Simulation summary

r2SCAN predicts that TaRh<sub>5</sub> (Cmmm, orthorhombic) has a min. optical phonon freq. at Γ (imag. as negative) of 128.4 cm⁻¹.

PBEsol predicts that ordered W<sub>0.75</sub>Mo<sub>0.25</sub>Ge<sub>0.25</sub>Si<sub>1.75</sub> (P4mm, tetragonal) has a min. optical phonon freq. at Γ (imag. as negative) of 89.87 cm⁻¹, an e-ph resistivity at 300 K (I ∥ ab) of 15.06 micro-ohm cm, a ρ<sub>ph</sub>(300 K) along c of 10.51 micro-ohm cm, an electron-phonon mass enhancement parameter λ of 0.092 and an electron mean free path λ (300 K) of 38.78 nm.

r2SCAN gives La<sub>2</sub>Rh<sub>3</sub>Al (R-3m, rhombohedral) a min. optical phonon freq. at Γ (imag. as negative) of 80.79 cm⁻¹.

PBEsol gives Hf<sub>4</sub>PtCu (P4/mmm, tetragonal) a min. optical phonon freq. at Γ (imag. as negative) of 61.01 cm⁻¹.

HISS+SOC predicts that BeIn<sub>2</sub>SnAs<sub>2</sub>P<sub>2</sub> (C2, monoclinic) (under 2 GPa pressure) has a min. optical phonon freq. at Γ (imag. as negative) of 80.24 cm⁻¹.

PBEsol gives LiNiBr<sub>4</sub> (I-4, tetragonal) (remark: not the ground state) a min. optical phonon freq. at Γ (imag. as negative) of 31.06 cm⁻¹.

SevenNet-0 (machine-learned potential) gives Sc<sub>3</sub>WRu<sub>4</sub> (P4/mmm, tetragonal) a min. optical phonon freq. at Γ (imag. as negative) of 48.98 cm⁻¹.

r2SCAN predicts that PdNiGe (P4/nmm, tetragonal) ((110) plane strained biaxially by -1.5%) has a min. optical phonon freq. at Γ (imag. as negative) of 96.24 cm⁻¹.

PET-OMat-S (machine-learned potential) predicts that TiMo6Ga (Amm2) has a min. optical phonon freq. at Γ (imag. as negative) of 119.0 cm⁻¹.

PBEsol predicts that Cu<sub>5</sub>Sb (C2/m, monoclinic) has a min. optical phonon freq. at Γ (imag. as negative) of 85.67 cm⁻¹.

PET-OMat-S (machine-learned potential) predicts that ZrCo<sub>6</sub>Pt<sub>4</sub>Si<sub>2</sub> (P-6m2, hexagonal) has a min. optical phonon freq. at Γ (imag. as negative) of -84.84 cm⁻¹.

HSE06 predicts that Ca<sub>3</sub>Mg<sub>3</sub>In<sub>2</sub>Ga (P-62m, hexagonal) has a min. optical phonon freq. at Γ (imag. as negative) of 81.82 cm⁻¹.

PBEsol predicts that MgCdZn<sub>4</sub>S<sub>6</sub> (Pmm2, orthorhombic) has a min. optical phonon freq. at Γ (imag. as negative) of 44.54 cm⁻¹, an average ε<sub>∞</sub> of 5.778, a κ<sub>l</sub>,avg (300 K) of 11.28 W/(m K), a directionally averaged lattice thermal conductivity at 300 K without isotope scattering of 11.81 W/(m K) and a direction-averaged n(0) of 2.404.

LDA predicts that ordered In<sub>0.25</sub>Al<sub>0.75</sub>P<sub>0.75</sub>Sb<sub>0.25</sub> (Pmm2, orthorhombic) ((001) plane strained biaxially by +1.5%) has a min. optical phonon freq. at Γ (imag. as negative) of 63.26 cm⁻¹.

r2SCAN gives Sc<sub>2</sub>Ge (P6<sub>3</sub>/mmc, hexagonal) a min. optical phonon freq. at Γ (imag. as negative) of 119.7 cm⁻¹.

HSE06 gives ordered In<sub>0.25</sub>Ga<sub>0.75</sub>As<sub>0.25</sub>Sb<sub>0.75</sub> (Cm, monoclinic) a min. optical phonon freq. at Γ (imag. as negative) of 37.69 cm⁻¹.